## C12H16CdK2N12O16 (space group No. 12)
r²SCAN+rVV10 results
electron mass (at 22° from the normal to the ab plane): 1.3 m_e
electron mass (at 9° from [10−1]): 9.6 m_e
electron mass (along b): 44 m_e

## Ca3RuGa3 (space group No. 12)
r²SCAN results
field gradient Vzz (Ru): -2.59 ×10²¹ V/m²
field gradient's asymmetry (Ru): 0.14
quadrupole coupling size (Ru): 28.8 MHz
highest NQR line (Ru): 8.62 MHz

## ZrFe metallic glass (atomic ratio Zr:Fe = 72:28)
r²SCAN results
remark: a learned potential made the glass
density: 6.810 g/cm³
mean coordination: 12.344
mean bond length: 3.049 Å
formation energy: 0.102 eV/atom

## Ba2Sr3LaTe6 (space group No. 12)
r²SCAN+rVV10 results
field gradient Vzz (Ba): -0.83 ×10²¹ V/m²
field gradient's asymmetry (Ba): 0.41
quadrupole coupling size (Ba): 4.75 MHz
highest NQR line (Ba): 2.44 MHz
field gradient Vzz (La): -0.86 ×10²¹ V/m²
field gradient's asymmetry (La): 0.30

## Cr2Cu5Ni (space group No. 139)
GGA-PBEsol results
transverse speed of sound in a polycrystal: 2.683 km/s
elastic Debye temperature: 392.2 K

## ScTiFeCo (space group No. 216)
r²SCAN results
reflectance (450 nm): 55 %
reflectance (550 nm): 52 %
reflectance (633 nm): 51 %
reflectance (650 nm): 52 %

## wurtz-stannite Cu2MgSiS4, P_Si, Δμ at the growth limit of lowest defect ΔH_f
r²SCAN with HSE06 band edges results
formation energy with Fermi level at valence band top (charge +1): 0.64 eV
formation energy with Fermi level at valence band top (charge 0): 2.34 eV
formation energy with Fermi level at valence band top (charge -1): 4.08 eV
formation energy with Fermi level at valence band top (charge -2): 7.05 eV
formation energy with Fermi level at valence band top (charge -3): 10.13 eV

## a-Al–Si–O (35.8 at.% Al, 3.5 at.% Si and 60.7 at.% O)
r²SCAN+rVV10 results
remark: a learned potential made the glass
density: 3.168 g/cm³
Young's modulus: 160.345 GPa
mean coordination of the cations: 4.553
mean bond length: 1.798 Å
formation energy: -3.200 eV/atom

## RaMg2(AsO4)2 (space group No. 148)
r²SCAN shifted to the HSE06 gap results
refractive index at 589 nm (across c): 1.74
refractive index at 589 nm (along c): 1.73

## Li2Mn(SO4)2·2H2O (space group No. 14)
r²SCAN+U+rVV10 results
energy above hull: 9 meV/atom
density: 2.62 g/cm³

## BaSrPb2Zn2N4 (space group No. 38)
PET-MAD-S 1.6 (machine-learned potential) results
energy of formation: -0.15 eV/atom

## Ca2BeN2 (space group No. 139)
DD-RSH-CAM results
computed excess of the least direct gap over the band gap by DD-RSH-CAM: 0.08 eV

## VFe2Cu (space group I-4m2)
GGA-PBEsol results
remark: doubtful
density of states within about 0.2 eV of the Fermi level: 0.760 states/eV per atom
mean Fermi velocity: 3.008 10⁵ m/s
spin polarisation near the Fermi level: -44.23 %
shear modulus (Hill average): 74.50 GPa
Young's modulus (Hill average): 198.9 GPa
elastic constant C11: 238.6 GPa

## Tl2SnTeSe (space group No. 11)
r²SCAN+rVV10 results
plasma frequency: 0.77 eV
rms Fermi velocity: 4.08 ×10⁵ m/s
resistivity times mean free path: 363 ×10⁻¹⁶ Ω m²
lowest plasma frequency: 0.68 eV
highest plasma frequency: 0.83 eV
resistivity times mean free path along best axis: 310 ×10⁻¹⁶ Ω m²

## Ti3SnC (space group No. 221), double counting: fixed, bands: pbesol, kelvin: 600
PBEsol+DMFT at 600 K with a fixed double counting, paramagnetic results
paramagnet's gap by DMFT: 0.0 eV
mass enhancement by DMFT: 1.33
electronic heat capacity coefficient γ by DMFT, per formula unit: 13.5 mJ/(mol K²)
paramagnet's largest lasting local moment along one axis by DMFT: 0.25 μB
largest instantaneous local moment along one axis by DMFT: 1.64 μB

## Na as an interstitial at the interface of Si0.5Ge0.5 on Si(001), 1.69×10¹⁴ per cm²
HSE results
remark: the alloy is an ordered stand-in
segregation energy (from the interior of Si): -0.21 eV
segregation energy (from the interior of Si0.5Ge0.5): 0.03 eV
partition energy (inside Si0.5Ge0.5 less inside Si): -0.24 eV